Calculations on ZnCdSn₃O₈ [Cm, No. 8] with PBEsol yield a V/N of 13 Å3/atom.